First-principles data

| Formula | Space group | Case | Method | Result |
|---|---|---|---|---|
| tetragonal RuPd3Ge2Si2 | P4mm, no. 99 | ε_biax = +1.5% in the (001) plane | PBEsol+DMFT | Sommerfeld parameter γ 19.648 mJ/(mol K²) |
| rhombohedral ScNi | R-3m, no. 166 | - | DFT-PBEsol | directionally averaged linear coefficient of thermal expansion (CTE) at 300 K 12.05 10⁻⁶/K; average Grüneisen parameter at 300 K 1.649; heat capacity at constant pressure (300 K) 49.00 J/(mol K); entropy at 298.15 K 69.40 J/(mol K) |